r2SCAN+rVV10 run on amorphous Ge26Te24Se50 (at.%) (remark: a learned potential made the glass) finished: vibrational entropy at 300 K = 5.11 k_B per atom, zero-point energy per atom = 25.8 meV/atom
r2SCAN+rVV10 run on amorphous Si0.8La0.15Zr0.05O1.06N0.57 (remark: a learned potential made the glass) finished: vibrational entropy at 300 K = 1.72 k_B per atom, zero-point energy per atom = 98.3 meV/atom
r2SCAN+rVV10 run on amorphous Zr58Al37Ti5 oxide (remark: a learned potential made the glass) finished: vibrational entropy at 300 K = 2.02 k_B per atom, zero-point energy per atom = 76.1 meV/atom
r²SCAN run on amorphous Ni60Hf31Ta9 (at.%) (remark: a learned potential made the glass; some cells are partly ordered) finished: vibrational entropy at 300 K = 4.38 k_B per atom, zero-point energy per atom = 28.5 meV/atom